Calculated properties

gamma-trigermanium tetranitride by optB86b-vdW -> C33 362 GPa, C44 219 GPa, C66 219 GPa
MgMoO4 (space group I41/a) by PBEsol -> C33 126.6 GPa, C44 13.16 GPa, ν_VRH 0.433, longitudinal sound speed in the polycrystalline material 5.074 km/s, speed of sound (shear waves, polycrystal) 1.744 km/s, Debye temperature derived from elastic moduli 266.9 K